Simulation summary

Calculations on Pd3FeAg2 (P4/mmm, No. 123) with DFT-PBEsol (remark: doubtful: it relaxed to a cell whose proportions differ from the given one's by over 8%) yield a transverse speed of sound in a polycrystal of 2.219 km/s and an elastic Debye temperature of 302.7 K. With PET-OMAD-S (machine-learned potential), we obtain for ordered InAs0.25P0.75 (Pm-3m, No. 221) a transverse speed of sound in a polycrystal of 2.395 km/s and an elastic Debye temperature of 289.0 K. Calculations on B3PAsSb (P3m1, No. 156) with DFT-r2SCAN yield a transverse speed of sound in a polycrystal of 4.945 km/s and an elastic Debye temperature of 663.6 K. Calculations on Mo4AsP7 (P3m1) with PET-OMAD-S (machine-learned potential) yield a transverse speed of sound in a polycrystal of 3.348 km/s and an elastic Debye temperature of 439.8 K.